We ran r²SCAN on Fr₂Al₂As₂O₇ (Imm2, orthorhombic) and found that its cell volume is 501.5 Å³ and its number of atoms in the cell is 26.

When Cd2ZnHgSe2Te2 (Cm) is calculated with MACE-MPA-0+D3(BJ) (machine-learned potential), the unit cell volume is 975.6 Å³ and the number of formula units Z is 4.

When RaSrSF₂ (P4/nmm, tetragonal) is calculated with r²SCAN+rVV10, the cell volume is 218.3 Å³ and the number of atoms in the cell is 10.

When ZrGeAs (P4/nmm) is calculated with r²SCAN, the unit cell volume is 113.6 Å³, the number of formula units Z is 2 and the volume per atom is 18.93 Å³.

We ran LDA on CuAu-ordered AlGaN₂ and found that its volume of the unit cell is 42.75 Å³ and its number of formula units Z is 1.

When Mg4Ta2Ni3Pd3 (P4/mmm) is calculated with PET-OMat-S (machine-learned potential), the volume of the unit cell (Z = 1) is 182.8 Å³.

We ran PET-MAD-S 1.6 (machine-learned potential) on Pd₃PtGe₂Si₂ (Pm, monoclinic) and found that its cell volume (Z = 1) is 124.5 Å³.

When Ni₄AlAs₃ (P6̄m2, hexagonal) is calculated with PBEsol, the volume of the unit cell is 109.9 Å³, the number of formula units Z is 1 and the volume per atom is 13.74 Å³.

We ran PET-OMat-S (machine-learned potential) on CoNiB₂ (C2/m, monoclinic) and found that its unit cell volume (16 atoms) is 126.6 Å³ and its volume per atom is 7.912 Å³.

When MoFe₂B₄ (Immm, orthorhombic) is calculated with r²SCAN, the conventional cell volume is 117.2 Å³ and the number of formula units Z is 2.

When W₂TaNbC₄ (Pmmm, orthorhombic) is calculated with BEEF-vdW, the conventional cell volume is 86.90 Å³ and the number of atoms in the cell is 8.

When hexagonal potassium antimonide is calculated with PBEsol, the unit cell volume is 335.3 Å³, the number of atoms in the cell is 8 and the volume per atom is 41.91 Å³.